Q: What does r2SCAN give for Tb2Mg3Ni2 in Cmmm?
A: The reflectance at 450 nm is 60 %, the reflectance at 550 nm is 64 %, the reflectance at 633 nm is 65 % and the reflectance at 650 nm is 66 %.